| formula | space group | system | theory | remark | result |
|---|---|---|---|---|---|
| Sr5Si2N6 | C2/c | holes | r2SCAN + spin-orbit coupling | - | 300 K Seebeck coefficient when doped to 1e+18 carriers per cubic centimeter 564 μV K⁻¹; 300 K Seebeck coefficient when doped to 1e+19 carriers per cubic centimeter 366 μV K⁻¹; 300 K Seebeck coefficient when doped to 1e+20 carriers per cubic centimeter 175 μV K⁻¹ |
| Zr3SiO8 | I-42m, no. 121 | p-type carriers | r2SCAN + spin-orbit coupling | - | 300 K Seebeck coefficient when doped to 1e+18 carriers per cubic centimeter 722 μV K⁻¹; 300 K Seebeck coefficient when doped to 1e+19 carriers per cubic centimeter 525 μV K⁻¹; 300 K Seebeck coefficient when doped to 1e+20 carriers per cubic centimeter 331 μV K⁻¹; 300 K Seebeck coefficient when doped to 1e+21 carriers per cubic centimeter 167 μV K⁻¹ |
| Ca4(CN2)N2 | Pnma, no. 62 | electrons as charge carriers | HSE06 + spin-orbit coupling | - | 300 K Seebeck coefficient when doped to 1e+18 carriers per cubic centimeter -416 μV K⁻¹; 300 K Seebeck coefficient when doped to 1e+19 carriers per cubic centimeter -224 μV K⁻¹; 300 K Seebeck coefficient when doped to 1e+20 carriers per cubic centimeter -78 μV K⁻¹ |
| LaY2TaO7 | Cmcm, no. 63 | p-type carriers | r2SCAN + spin-orbit coupling | - | 300 K Seebeck coefficient when doped to 1e+18 carriers per cubic centimeter 584 μV K⁻¹; 300 K Seebeck coefficient when doped to 1e+19 carriers per cubic centimeter 387 μV K⁻¹; 300 K Seebeck coefficient when doped to 1e+20 carriers per cubic centimeter 197 μV K⁻¹; 300 K Seebeck coefficient when doped to 1e+21 carriers per cubic centimeter 68 μV K⁻¹ |
| CdGeAsP | Cc, no. 9 | p-type carriers | HSE06 + spin-orbit coupling | - | 300 K Seebeck coefficient when doped to 1e+18 carriers per cubic centimeter 345 μV K⁻¹; 300 K Seebeck coefficient when doped to 1e+19 carriers per cubic centimeter 181 μV K⁻¹; 300 K Seebeck coefficient when doped to 1e+20 carriers per cubic centimeter 95 μV K⁻¹; 300 K Seebeck coefficient when doped to 1e+21 carriers per cubic centimeter 42 μV K⁻¹ |
| HgAl2Se4 | Fd-3m | holes | r2SCAN + spin-orbit coupling | The undoped crystal's own electrons and holes change the coefficient by 10 μV/K or more up to 10¹⁸ per cm³ at 900 K, and the second set's often at heavier doping and lower temperature too. Those values hang on the gap, and on giving electrons and holes the same relaxation time. r2SCAN usually makes a gap too narrow. HSE06 gives these bands a gap of 1.27 eV | 300 K Seebeck coefficient when doped to 1e+18 carriers per cubic centimeter 588 μV K⁻¹; 300 K Seebeck coefficient when doped to 1e+19 carriers per cubic centimeter 392 μV K⁻¹; 300 K Seebeck coefficient when doped to 1e+20 carriers per cubic centimeter 214 μV K⁻¹; 300 K Seebeck coefficient when doped to 1e+21 carriers per cubic centimeter 75 μV K⁻¹ |
| Ca3V2O8 | R-3m, no. 166 | p-type carriers | r2SCAN + spin-orbit coupling | - | 300 K Seebeck coefficient when doped to 1e+18 carriers per cubic centimeter 670 μV K⁻¹; 300 K Seebeck coefficient when doped to 1e+19 carriers per cubic centimeter 473 μV K⁻¹; 300 K Seebeck coefficient when doped to 1e+20 carriers per cubic centimeter 280 μV K⁻¹; 300 K Seebeck coefficient when doped to 1e+21 carriers per cubic centimeter 134 μV K⁻¹ |
| InAs3O9 | Cc, no. 9 | electrons as charge carriers | r2SCAN + spin-orbit coupling | - | 300 K Seebeck coefficient when doped to 1e+18 carriers per cubic centimeter -398 μV K⁻¹; 300 K Seebeck coefficient when doped to 1e+19 carriers per cubic centimeter -208 μV K⁻¹; 300 K Seebeck coefficient when doped to 1e+20 carriers per cubic centimeter -66 μV K⁻¹ |
| ordered MgSe0.5S0.5 | P-4m2, no. 115 | electrons as charge carriers | r2SCAN + spin-orbit coupling | - | 300 K Seebeck coefficient when doped to 1e+18 carriers per cubic centimeter -329 μV K⁻¹; 300 K Seebeck coefficient when doped to 1e+19 carriers per cubic centimeter -148 μV K⁻¹; 300 K Seebeck coefficient when doped to 1e+20 carriers per cubic centimeter -44 μV K⁻¹ |
| Cu4SnP10 | R3m, no. 160 | p-type carriers | HSE06 + spin-orbit coupling | - | 300 K Seebeck coefficient when doped to 1e+18 carriers per cubic centimeter 430 μV K⁻¹; 300 K Seebeck coefficient when doped to 1e+19 carriers per cubic centimeter 258 μV K⁻¹; 300 K Seebeck coefficient when doped to 1e+20 carriers per cubic centimeter 182 μV K⁻¹; 300 K Seebeck coefficient when doped to 1e+21 carriers per cubic centimeter 86 μV K⁻¹ |
| 3R-WSe2 | R3m, no. 160 | electrons as charge carriers | HSE06 + spin-orbit coupling | - | 300 K Seebeck coefficient when doped to 1e+18 carriers per cubic centimeter -488 μV K⁻¹; 300 K Seebeck coefficient when doped to 1e+19 carriers per cubic centimeter -293 μV K⁻¹; 300 K Seebeck coefficient when doped to 1e+20 carriers per cubic centimeter -122 μV K⁻¹; 300 K Seebeck coefficient when doped to 1e+21 carriers per cubic centimeter -67 μV K⁻¹ |
| YCuHfS4 | Imma, no. 74 | p-type carriers | HSE06 + spin-orbit coupling | - | 300 K Seebeck coefficient when doped to 1e+18 carriers per cubic centimeter 434 μV K⁻¹; 300 K Seebeck coefficient when doped to 1e+19 carriers per cubic centimeter 243 μV K⁻¹; 300 K Seebeck coefficient when doped to 1e+20 carriers per cubic centimeter 98 μV K⁻¹; 300 K Seebeck coefficient when doped to 1e+21 carriers per cubic centimeter 54 μV K⁻¹ |
| CuScZrSe4 | Imma, no. 74 | electrons as charge carriers | r2SCAN + spin-orbit coupling | The undoped crystal's own electrons and holes change the coefficient by 10 μV/K or more up to 10¹⁹ per cm³ at 300 K, up to 10²⁰ at 600 K and up to 10²⁰ at 900 K, and the second set's often at heavier doping and lower temperature too. Those values, of which some even have their sign reversed, hang on the overlap, and on giving electrons and holes the same relaxation time. r2SCAN can close a real gap. HSE06 gives these bands a gap of 0.31 eV | 300 K Seebeck coefficient when doped to 1e+18 carriers per cubic centimeter -20 μV K⁻¹; 300 K Seebeck coefficient when doped to 1e+19 carriers per cubic centimeter -54 μV K⁻¹; 300 K Seebeck coefficient when doped to 1e+20 carriers per cubic centimeter -53 μV K⁻¹; 300 K Seebeck coefficient when doped to 1e+21 carriers per cubic centimeter -38 μV K⁻¹ |
| PdBr2 | C2/c, no. 15 | p-type carriers | HSE06 + spin-orbit coupling | - | 300 K Seebeck coefficient when doped to 1e+18 carriers per cubic centimeter 561 μV K⁻¹; 300 K Seebeck coefficient when doped to 1e+19 carriers per cubic centimeter 363 μV K⁻¹; 300 K Seebeck coefficient when doped to 1e+20 carriers per cubic centimeter 175 μV K⁻¹; 300 K Seebeck coefficient when doped to 1e+21 carriers per cubic centimeter 55 μV K⁻¹ |
| bixbyite In2O3 | - | electrons as charge carriers | HSE06 + spin-orbit coupling | - | 300 K Seebeck coefficient when doped to 1e+18 carriers per cubic centimeter -301 μV K⁻¹; 300 K Seebeck coefficient when doped to 1e+19 carriers per cubic centimeter -126 μV K⁻¹; 300 K Seebeck coefficient when doped to 1e+20 carriers per cubic centimeter -33 μV K⁻¹ |
| TaNiTe5 | Cmcm, no. 63 | electrons as charge carriers | HSE06 + spin-orbit coupling | - | 300 K Seebeck coefficient when doped to 1e+18 carriers per cubic centimeter -1 μV K⁻¹; 300 K Seebeck coefficient when doped to 1e+19 carriers per cubic centimeter -1 μV K⁻¹; 300 K Seebeck coefficient when doped to 1e+20 carriers per cubic centimeter 0 μV K⁻¹; 300 K Seebeck coefficient when doped to 1e+21 carriers per cubic centimeter -1 μV K⁻¹ |
| ordered Ba0.5Sr1.5Ge | Pmc21, no. 26 | p-type carriers | HSE06 + spin-orbit coupling | - | 300 K Seebeck coefficient when doped to 1e+18 carriers per cubic centimeter 421 μV K⁻¹; 300 K Seebeck coefficient when doped to 1e+19 carriers per cubic centimeter 230 μV K⁻¹; 300 K Seebeck coefficient when doped to 1e+20 carriers per cubic centimeter 83 μV K⁻¹ |
| Y4C7 | P21/c, no. 14 | p-type carriers | r2SCAN + spin-orbit coupling | The undoped crystal's own electrons and holes change the coefficient by 10 μV/K or more up to 10¹⁹ per cm³ at 300 K, up to 10²⁰ at 600 K and up to 10²⁰ at 900 K, and the second set's often at heavier doping and lower temperature too. Those values, of which some even have their sign reversed, hang on the gap, and on giving electrons and holes the same relaxation time. r2SCAN usually makes a gap too narrow. HSE06 gives these bands a gap of 0.33 eV | 300 K Seebeck coefficient when doped to 1e+18 carriers per cubic centimeter -28 μV K⁻¹; 300 K Seebeck coefficient when doped to 1e+19 carriers per cubic centimeter 146 μV K⁻¹; 300 K Seebeck coefficient when doped to 1e+20 carriers per cubic centimeter 81 μV K⁻¹; 300 K Seebeck coefficient when doped to 1e+21 carriers per cubic centimeter 37 μV K⁻¹ |
| BaGaAlS4 | P4/nbm, no. 125 | electrons as charge carriers | r2SCAN + spin-orbit coupling | - | 300 K Seebeck coefficient when doped to 1e+18 carriers per cubic centimeter -380 μV K⁻¹; 300 K Seebeck coefficient when doped to 1e+19 carriers per cubic centimeter -192 μV K⁻¹; 300 K Seebeck coefficient when doped to 1e+20 carriers per cubic centimeter -58 μV K⁻¹ |
| BiInTe3 | P21/m, no. 11 | p-type carriers | r2SCAN + spin-orbit coupling | The undoped crystal's own electrons and holes change the coefficient by 10 μV/K or more up to 10¹⁹ per cm³ at 300 K, up to 10²⁰ at 600 K and up to 10²⁰ at 900 K, and the second set's often at heavier doping and lower temperature too. Those values, of which some even have their sign reversed, hang on the gap, and on giving electrons and holes the same relaxation time. r2SCAN usually makes a gap too narrow. HSE06 gives these bands a gap of 0.24 eV | 300 K Seebeck coefficient when doped to 1e+18 carriers per cubic centimeter -5 μV K⁻¹; 300 K Seebeck coefficient when doped to 1e+19 carriers per cubic centimeter 305 μV K⁻¹; 300 K Seebeck coefficient when doped to 1e+20 carriers per cubic centimeter 176 μV K⁻¹; 300 K Seebeck coefficient when doped to 1e+21 carriers per cubic centimeter 50 μV K⁻¹ |
| Li8PtO6 | R-3, no. 148 | electrons as charge carriers | r2SCAN + spin-orbit coupling | - | 300 K Seebeck coefficient when doped to 1e+18 carriers per cubic centimeter -743 μV K⁻¹; 300 K Seebeck coefficient when doped to 1e+19 carriers per cubic centimeter -545 μV K⁻¹; 300 K Seebeck coefficient when doped to 1e+20 carriers per cubic centimeter -348 μV K⁻¹; 300 K Seebeck coefficient when doped to 1e+21 carriers per cubic centimeter -160 μV K⁻¹ |
| Pb2B2O5 | P1, no. 1 | electrons as charge carriers | HSE06 + spin-orbit coupling | - | 300 K Seebeck coefficient when doped to 1e+18 carriers per cubic centimeter -540 μV K⁻¹; 300 K Seebeck coefficient when doped to 1e+19 carriers per cubic centimeter -343 μV K⁻¹; 300 K Seebeck coefficient when doped to 1e+20 carriers per cubic centimeter -161 μV K⁻¹; 300 K Seebeck coefficient when doped to 1e+21 carriers per cubic centimeter -44 μV K⁻¹ |
| BaBiO2I | Cmcm, no. 63 | p-type carriers | r2SCAN + spin-orbit coupling | - | 300 K Seebeck coefficient when doped to 1e+18 carriers per cubic centimeter 659 μV K⁻¹; 300 K Seebeck coefficient when doped to 1e+19 carriers per cubic centimeter 461 μV K⁻¹; 300 K Seebeck coefficient when doped to 1e+20 carriers per cubic centimeter 263 μV K⁻¹; 300 K Seebeck coefficient when doped to 1e+21 carriers per cubic centimeter 72 μV K⁻¹ |
| Ba2SrF6 | Immm, no. 71 | p-type carriers | r2SCAN + spin-orbit coupling | The holes are so heavy that they may hop rather than move in bands, which the calculation assumes | 300 K Seebeck coefficient when doped to 1e+18 carriers per cubic centimeter 815 μV K⁻¹; 300 K Seebeck coefficient when doped to 1e+19 carriers per cubic centimeter 616 μV K⁻¹; 300 K Seebeck coefficient when doped to 1e+20 carriers per cubic centimeter 418 μV K⁻¹; 300 K Seebeck coefficient when doped to 1e+21 carriers per cubic centimeter 220 μV K⁻¹ |